crystal, symmetry, functional, result
InCo4Mg, F-43m, DFT-r2SCAN, average Mg Bader charge 1.61 e; average Co Bader charge -0.43 e; average In Bader charge 0.12 e
In2Ga4Bi, P2/m, DFT-r2SCAN, average In Bader charge 0.09 e; average Ga Bader charge -0.04 e; average Bi Bader charge -0.04 e
Sc3O2Se2, C2/m, DFT-r2SCAN, average Sc Bader charge 1.85 e; average O Bader charge -1.41 e; average Se Bader charge -1.36 e
Fe5Se4, I4/m, DFT-r2SCAN, average Fe Bader charge 0.62 e; average Se Bader charge -0.78 e